Calculated properties

When S in place of Si at the interface of GaP on Si(001) (0.84×10¹⁴ per cm²) is calculated with r2SCAN, the dopant segregation energy (interface minus Si bulk) is -0.30 eV.
When Si impurity on a mixed (Ga,In) site at the interface between TiN(001) and In0.5Ga0.5As(001) (1.44×10¹⁴ per cm²) is calculated with HSE06 (remark: a nearly equal site gives another shift; an idealized interface; the same calculation in r2SCAN failed its lab check on Si and Ge), the segregation energy from bulk In0.5Ga0.5As is -0.47 eV.
When Te substituting for Si at the NiSi2(001)/Si(001) interface (0.84×10¹⁴ per cm²) is calculated with r2SCAN (remark: an idealized interface; this method failed its lab check), the dopant segregation energy (interface minus Si bulk) is -0.51 eV and the segregation energy from bulk NiSi2 is -1.21 eV.
We ran HSE06 on Sn substituting for Ga or In at the In0.5Ga0.5As/InP(001) interface (1.43×10¹⁴ per cm²) and found that its segregation energy from bulk InP is -0.19 eV, its segregation energy from bulk In0.5Ga0.5As is 0.04 eV and its dopant energy in bulk In0.5Ga0.5As relative to bulk InP is -0.23 eV.
When O in an interfacial interstitial site of the Si0.5Ge0.5/Si(110) heterostructure (1.19×10¹⁴ per cm²) is calculated with HSE06 (remark: the alloy is an ordered stand-in), the dopant segregation energy (interface minus Si bulk) is -0.20 eV, the segregation energy from bulk Si0.5Ge0.5 is 0.02 eV, the dopant energy difference (Si0.5Ge0.5 interior minus Si interior) is -0.22 eV and the band line-up shift (Si0.5Ge0.5 minus Si) is 0.00 eV.
When Bi substituting for As or P at the In0.5Ga0.5As/InP(001) interface (0.72×10¹⁴ per cm²) is calculated with r2SCAN, the segregation energy from bulk InP is -0.04 eV, the segregation energy from bulk In0.5Ga0.5As is 0.05 eV and the change in the band offsets of In0.5Ga0.5As relative to InP is 0.00 eV.
When B substituting for Si at the NiSi2(110)/Si(110) interface (1.59×10¹⁴ per cm²) is calculated with r2SCAN (remark: a nearly equal site gives another shift; the reference site may not be converged; an idealized interface; this method failed its lab check), the dopant segregation energy (interface minus Si bulk) is -0.63 eV, the segregation energy from bulk NiSi2 is -1.18 eV and the dopant energy difference (NiSi2 interior minus Si interior) is 0.55 eV.
When Al in place of Si at the interface of TiSi(010) on Si(110) (1.59×10¹⁴ per cm²) is calculated with HSE06 (remark: the contact is strongly strained; the reference site may not be converged; an idealized interface; the same calculation in r2SCAN failed its lab check), the dopant segregation energy (interface minus Si bulk) is -1.60 eV, the segregation energy from bulk TiSi is -1.42 eV and the dopant energy difference (TiSi interior minus Si interior) is -0.18 eV.
We ran HSE06 on the Si0.75Ge0.25/Si(001) heterojunction with Be on an interfacial Ge or Si site (1.69×10¹⁴ per cm²) (remark: the alloy is an ordered stand-in) and found that its dopant segregation energy (interface minus Si bulk) is -0.31 eV, its segregation energy from bulk Si0.75Ge0.25 is 0.05 eV and its dopant energy difference (Si0.75Ge0.25 interior minus Si interior) is -0.36 eV.
We ran HSE06 on Ge_Si substitutional impurity at the Er3Si5(0001)∥Si(111) interface (1.3×10¹⁴ per cm²) (remark: an idealized interface; the same calculation in r2SCAN failed its lab check) and found that its dopant segregation energy (interface minus Si bulk) is -0.14 eV, its segregation energy from bulk Er3Si5 is 0.00 eV and its dopant energy difference (Er3Si5 interior minus Si interior) is -0.14 eV.
When the Si0.75Ge0.25/Si(110) heterojunction with As on an interfacial Ge or Si site (1.19×10¹⁴ per cm²) is calculated with r2SCAN (remark: the alloy is an ordered stand-in), the dopant segregation energy (interface minus Si bulk) is -0.02 eV, the segregation energy from bulk Si0.75Ge0.25 is 0.02 eV and the dopant energy difference (Si0.75Ge0.25 interior minus Si interior) is -0.04 eV.
We ran HSE06 on As substituting for Si at the C54-TiSi2(311)/Si(111) interface (1.3×10¹⁴ per cm²) (remark: the contact is strongly strained; an idealized interface; the same calculation in r2SCAN failed its lab check) and found that its dopant segregation energy (interface minus Si bulk) is -0.89 eV, its segregation energy from bulk C54-TiSi2 is -0.20 eV and its dopant redistribution energy from Si bulk into C54-TiSi2 bulk is -0.69 eV.
When substitutional B on the Ga site at the InAs/GaSb(001) interface (0.66×10¹⁴ per cm²) is calculated with r2SCAN, the segregation energy from bulk GaSb is 0.00 eV and the change in the band offsets of InAs relative to GaSb is 0.00 eV.